First-principles data

compound & symmetry & functional & magnetisation μ₀M with spins free to rotate [T] & E_FM − E_min (minimum over collinear and non-collinear orders) [meV per magnetic atom] \\
\hline
NaBaFe3O6 & Ia-3 & r2SCAN+U & 0.00 & 235 \\